Calculated properties

Compound  Symmetry  Method  Result
trigonal Pb₃Hg₅S₇Se  #156  r2SCAN meta-GGA  unit-cell volume 475.5 Å³; number of formula units Z 1
Cs2Sn5S11  P1  r2SCAN meta-GGA  unit-cell volume 545.9 Å³; number of atoms in the cell 18; volume per atom 30.33 Å³
hexagonal MoSi₂C₃  #186  MACE-MPA-0 (machine-learned potential)  unit-cell volume (Z = 2) 134.5 Å³
La2Mn4AlGa3C2  I4mm  MACE-MPA-0 (machine-learned potential)  unit-cell volume 368.0 Å³; number of formula units Z 2
tetragonal GeTe₂ (germanium ditelluride)  #137  r²SCAN+rVV10  unit-cell volume 193.0 Å³; number of formula units Z 2
monoclinic Ag₂PdO₂  #12  r2SCAN meta-GGA  unit-cell volume (10 atoms) 135.4 Å³
Rh4CoSi2  R-3m  MACE-MPA-0 (machine-learned potential)  unit-cell volume (hexagonal axes) 286.7 Å³; number of atoms in the cell 21; volume per atom 13.65 Å³
orthorhombic V₅Mn₆Ge  #65  r2SCAN meta-GGA  unit-cell volume 323.5 Å³; number of atoms in the cell 24; volume per atom 13.48 Å³
hexagonal Sc₃Cu₄Si₂  #189  r²SCAN+SOC  unit-cell volume 138.6 Å³; number of formula units Z 1
Ga2BiSb  I-42d  DFT (PBEsol)  unit-cell volume (Z = 4) 481.0 Å³; volume per atom 30.06 Å³
monoclinic Hf₂P₃I₃  #6  PBE+D3(BJ)  unit-cell volume 199.8 Å³; number of formula units Z 1
rhombohedral Cr₁₅Ta₁₆PoO₈₈  #160  r²SCAN+rVV10  unit-cell volume (hexagonal axes, 360 atoms) 5112 Å³